Calculated properties

In6PSb5 (space group Pmm2) | DFT (PBEsol) | conventional cell volume (Z = 1) 395.6 Å³
Hf3Zr3N4O6 (space group Cm, no. 8) | DFT (PBE) | cell volume 456.4 Å³ | number of atoms in the cell 32
Cu2ZnGeTeSe3 (space group P1, no. 1) | r2SCAN meta-GGA | unit cell volume (Z = 1) 184.6 Å³
KLiCu2Br4 (space group I222) | PET-MAD-S 1.6 (machine-learned potential) | unit cell volume 444.8 Å³ | number of formula units Z 2
Ta2Cr4Si5 (space group Ibam, no. 72) | DFT (PBEsol) | unit cell volume (44 atoms) 556.2 Å³ | volume per atom 12.64 Å³
K3Cu2FeF9 (space group P-3m1) | r²SCAN+U | cell volume 199.9 Å³ | number of formula units Z 1
Cu2HgPbTe4 (space group I-42m, no. 121) | AM05 | cell volume (16 atoms) 501.4 Å³ | volume per atom 31.34 Å³
rutile WO2 | DFT (PBEsol) | cell volume (6 atoms) 66.01 Å³ | volume per atom 11.00 Å³
LaPdAg4 (space group F-43m, no. 216) | r2SCAN meta-GGA | conventional cell volume (Z = 4) 475.9 Å³
TmAgSn2Te4 (space group Cmmm, no. 65) | HSEsol | volume of the conventional unit cell 468.6 Å³ | number of formula units Z 2
cubic CdS (space group F-43m, no. 216) | PET-OMat-S (machine-learned potential) | unit cell volume (Z = 4) 209.2 Å³
BaCO3 (space group R3m, no. 160) | PET-MAD-S 1.6 (machine-learned potential) | volume of the unit cell (hexagonal axes, 15 atoms) 221.8 Å³
Cd5SeS4 (space group R3m) | HSE06+D3 | unit cell volume (hexagonal axes) 753.6 Å³ | number of atoms in the cell 30
WZn3As4 (space group Pmn21, no. 31) | r²SCAN+rVV10 | conventional cell volume (Z = 2) 360.5 Å³
Y6As4PBi (space group C2/m, no. 12) | r2SCAN meta-GGA | unit cell volume 611.3 Å³ | number of atoms in the cell 24
Ag (space group Fm-3m) | EAM (force field) | volume of the conventional unit cell 68.41 Å³ | number of atoms in the cell 4
CaNi2Al3 (space group P6/mmm) | r2SCAN meta-GGA | unit cell volume 96.72 Å³ | number of formula units Z 1 | volume per atom 16.12 Å³
Ta3Ru (space group Pm-3n, no. 223) | rMS-RPBEl | volume of the unit cell 134.5 Å³ | number of atoms in the cell 8 | volume per atom 16.82 Å³
GeSi3O8 (space group C2, no. 5) | PET-OMat-S (machine-learned potential) | unit cell volume (24 atoms) 367.8 Å³
FeCoPtNi (space group R3m) | MACE-MPA-0 (machine-learned potential) | unit cell volume (hexagonal axes, 12 atoms) 153.8 Å³
InAl5P2Bi3As (space group P1, no. 1) | MACE-MPA-0 (machine-learned potential) | cell volume V 663.4 Å³ | number of formula units Z 2
KAuPb (space group P63/mmc) | HSE06 hybrid DFT | cell volume V (Z = 2) 189.9 Å³ | volume per atom 31.65 Å³
LaVGe3 (space group P63/mmc, no. 194) | r2SCAN meta-GGA | conventional cell volume 197.3 Å³ | number of formula units Z 2
Yb3AsN (space group Pm-3m, no. 221) | r2SCAN meta-GGA | conventional cell volume 101.5 Å³ | number of atoms in the cell 5